Simulation summary

formula & space group & case & functional & result \\
\hline
Li & Im$\bar{3}$m, #229 & -1.6% biaxial strain in the (001) plane & PBEsol & product of resistivity and electron mean free path in the ab plane 9.407 10⁻¹⁶ Ω m²; ρλ product along [001] 9.450 10⁻¹⁶ Ω m²; strain energy E$_s$ -0.119 meV atom⁻¹; mean in-plane stress σ$_∥$ (positive = tensile) -0.011 GPa \\
WMoCAl & P3m1 & - & r2SCAN & product of resistivity and electron mean free path in the ab plane 9.095 10⁻¹⁶ Ω m²; ρλ product along [001] 22.40 10⁻¹⁶ Ω m² \\
hcp Hf & P6$_3$/mmc, #194 & -1% biaxial strain in the (0001) plane & PBEsol & product of resistivity and electron mean free path in the ab plane 15.56 10⁻¹⁶ Ω m²; ρλ product along [001] 11.09 10⁻¹⁶ Ω m²; strain energy E$_s$ 3.011 meV atom⁻¹; mean in-plane stress σ$_∥$ (positive = tensile) -2.202 GPa \\
PdIn & Pm-3m & - & rVV10 & product of resistivity and electron mean free path in the ab plane 9.202 10⁻¹⁶ Ω m²; ρλ product along [001] 9.201 10⁻¹⁶ Ω m² \\
CsCl-type RuTi & - & +1% biaxial strain in the (001) plane & PBEsol & product of resistivity and electron mean free path in the ab plane 14.96 10⁻¹⁶ Ω m²; ρλ product along [001] 14.70 10⁻¹⁶ Ω m²; strain energy E$_s$ 4.248 meV atom⁻¹; mean in-plane stress σ$_∥$ (positive = tensile) 4.723 GPa \\
fcc Ag & - & +1.5% biaxial strain in the (001) plane & PBEsol & product of resistivity and electron mean free path in the ab plane 8.374 10⁻¹⁶ Ω m²; ρλ product along [001] 8.449 10⁻¹⁶ Ω m²; strain energy E$_s$ 1.296 meV atom⁻¹; mean in-plane stress σ$_∥$ (positive = tensile) 1.233 GPa \\
Co-Cu-Al compound CoCuAl$_3$ & P3m1, #156 & - & r2SCAN & product of resistivity and electron mean free path in the ab plane 13.21 10⁻¹⁶ Ω m²; ρλ product along [001] 24.84 10⁻¹⁶ Ω m²; Voigt-Reuss-Hill Poisson ratio ν$_{VRH}$ 0.221; longitudinal acoustic velocity (polycrystalline average) 7.317 km s⁻¹; v$_t$ (polycrystal) 4.381 km s⁻¹; Debye temperature (elastic) 600.8 K \\
titanium vanadium carbide TiVC & R3m, #160 & - & r2SCAN & product of resistivity and electron mean free path in the ab plane 10.27 10⁻¹⁶ Ω m²; ρλ product along [001] 7.566 10⁻¹⁶ Ω m² \\
niobium carbide NbC & P$\bar{6}$m2, #187 & on the lattice of MoC & r2SCAN & product of resistivity and electron mean free path in the ab plane 6.485 10⁻¹⁶ Ω m²; ρλ product along [001] 7.164 10⁻¹⁶ Ω m² \\
α-Ti & P6$_3$/mmc, #194 & -0.8% biaxial strain in the (0001) plane & PBEsol & product of resistivity and electron mean free path in the ab plane 12.62 10⁻¹⁶ Ω m²; ρλ product along [001] 9.629 10⁻¹⁶ Ω m²; strain energy E$_s$ 1.452 meV atom⁻¹; mean in-plane stress σ$_∥$ (positive = tensile) -1.667 GPa \\
Ni3PdIn2 & P-6m2 & - & PBEsol & product of resistivity and electron mean free path in the ab plane 10.41 10⁻¹⁶ Ω m²; ρλ product along [001] 15.33 10⁻¹⁶ Ω m²; Voigt-Reuss-Hill Poisson ratio ν$_{VRH}$ 0.351; longitudinal acoustic velocity (polycrystalline average) 4.665 km s⁻¹; v$_t$ (polycrystal) 2.234 km s⁻¹; Debye temperature (elastic) 297.9 K \\
tantalum hafnium carbide TaHf$_2$C$_3$ & P$\bar{3}$m1, #164 & - & r2SCAN & product of resistivity and electron mean free path in the ab plane 13.50 10⁻¹⁶ Ω m²; ρλ product along [001] 15.32 10⁻¹⁶ Ω m²; Voigt-Reuss-Hill Poisson ratio ν$_{VRH}$ 0.189; longitudinal acoustic velocity (polycrystalline average) 6.535 km s⁻¹; v$_t$ (polycrystal) 4.049 km s⁻¹; Debye temperature (elastic) 581.0 K \\
face-centered tetragonal In & - & - & PBEsol & product of resistivity and electron mean free path in the ab plane 6.670 10⁻¹⁶ Ω m²; ρλ product along [001] 7.492 10⁻¹⁶ Ω m² \\
zirconium tungsten nitride ZrWN & P3m1, #156 & on the lattice of TiWN & r2SCAN & product of resistivity and electron mean free path in the ab plane 12.65 10⁻¹⁶ Ω m²; ρλ product along [001] 9.210 10⁻¹⁶ Ω m² \\
W-Ru compound WRu$_2$ & I4/mmm, #139 & - & r2SCAN & product of resistivity and electron mean free path in the ab plane 4.541 10⁻¹⁶ Ω m²; ρλ product along [001] 6.445 10⁻¹⁶ Ω m² \\
δ′-NbN & P6$_3$/mmc, #194 & - & PBEsol & product of resistivity and electron mean free path in the ab plane 24.16 10⁻¹⁶ Ω m²; ρλ product along [001] 16.08 10⁻¹⁶ Ω m² \\
hexagonal MoP & - & - & r2SCAN & product of resistivity and electron mean free path in the ab plane 12.86 10⁻¹⁶ Ω m²; ρλ product along [001] 9.096 10⁻¹⁶ Ω m² \\
fcc Cu & - & -0.8% biaxial strain in the (001) plane & RPBE & product of resistivity and electron mean free path in the ab plane 6.940 10⁻¹⁶ Ω m²; ρλ product along [001] 6.852 10⁻¹⁶ Ω m²; strain energy E$_s$ 0.291 meV atom⁻¹; mean in-plane stress σ$_∥$ (positive = tensile) -0.806 GPa \\
hafnium tungsten carbide HfWC$_2$ & P$\bar{3}$m1, #164 & - & PBEsol & product of resistivity and electron mean free path in the ab plane 13.56 10⁻¹⁶ Ω m²; ρλ product along [001] 11.39 10⁻¹⁶ Ω m² \\
fluorite-type NbH2 & Fm-3m & -2.4% uniaxial strain along [001] & RPBE & product of resistivity and electron mean free path in the ab plane 7.565 10⁻¹⁶ Ω m²; ρλ product along [001] 9.117 10⁻¹⁶ Ω m² \\
fcc Al & - & +1% uniaxial strain along [001] & PBEsol & product of resistivity and electron mean free path in the ab plane 5.116 10⁻¹⁶ Ω m²; ρλ product along [001] 4.948 10⁻¹⁶ Ω m²; strain energy E$_s$ 0.556 meV atom⁻¹; tension-positive uniaxial stress 0.882 GPa \\
hcp Y & P63/mmc & - & PBEsol & product of resistivity and electron mean free path in the ab plane 14.12 10⁻¹⁶ Ω m²; ρλ product along [001] 6.292 10⁻¹⁶ Ω m² \\
Y-Ga compound YGa$_2$ & P6/mmm, #191 & at 2 GPa & r2SCAN & product of resistivity and electron mean free path in the ab plane 14.11 10⁻¹⁶ Ω m²; ρλ product along [001] 18.23 10⁻¹⁶ Ω m² \\
AlB2-type YB2 & P6/mmm & at 3 GPa & r2SCAN & product of resistivity and electron mean free path in the ab plane 10.98 10⁻¹⁶ Ω m²; ρλ product along [001] 14.93 10⁻¹⁶ Ω m² \\
titanium niobium germanide TiNbGe & P3m1, #156 & - & r2SCAN & product of resistivity and electron mean free path in the ab plane 10.92 10⁻¹⁶ Ω m²; ρλ product along [001] 52.19 10⁻¹⁶ Ω m² \\
Ta-Rh-Al compound TaRhAl$_2$ & P4/mmm, #123 & on the lattice of TaRhCo2 & PBEsol & product of resistivity and electron mean free path in the ab plane 8.182 10⁻¹⁶ Ω m²; ρλ product along [001] 14.56 10⁻¹⁶ Ω m² \\
tantalum ruthenium germanide TaRuGe & P4/nmm, #129 & - & r2SCAN & product of resistivity and electron mean free path in the ab plane 11.44 10⁻¹⁶ Ω m²; ρλ product along [001] 12.61 10⁻¹⁶ Ω m²; Voigt-Reuss-Hill Poisson ratio ν$_{VRH}$ 0.335; longitudinal acoustic velocity (polycrystalline average) 4.809 km s⁻¹; v$_t$ (polycrystal) 2.395 km s⁻¹; Debye temperature (elastic) 318.1 K \\
fcc La & Fm-3m & +2% biaxial strain in the (001) plane & r2SCAN & product of resistivity and electron mean free path in the ab plane 8.112 10⁻¹⁶ Ω m²; ρλ product along [001] 8.208 10⁻¹⁶ Ω m²; mean in-plane stress σ$_∥$ (positive = tensile) 0.555 GPa \\
epsilon-TiH$_2$ & I4/mmm, #139 & at 2.5 GPa & PBEsol & product of resistivity and electron mean free path in the ab plane 15.89 10⁻¹⁶ Ω m²; ρλ product along [001] 13.75 10⁻¹⁶ Ω m² \\
body-centered cubic Nb & - & +1.5% biaxial strain in the (001) plane & PBE & product of resistivity and electron mean free path in the ab plane 3.945 10⁻¹⁶ Ω m²; ρλ product along [001] 3.761 10⁻¹⁶ Ω m² \\
γ-MoC & P-6m2 & - & PBE & product of resistivity and electron mean free path in the ab plane 15.46 10⁻¹⁶ Ω m²; ρλ product along [001] 19.20 10⁻¹⁶ Ω m² \\
Ru-Ti compound Ru$_2$Ti$_3$ & I4/mmm, #139 & - & PBEsol & product of resistivity and electron mean free path in the ab plane 10.16 10⁻¹⁶ Ω m²; ρλ product along [001] 69.98 10⁻¹⁶ Ω m²; Voigt-Reuss-Hill Poisson ratio ν$_{VRH}$ 0.280; longitudinal acoustic velocity (polycrystalline average) 6.532 km s⁻¹; v$_t$ (polycrystal) 3.609 km s⁻¹; Debye temperature (elastic) 491.2 K \\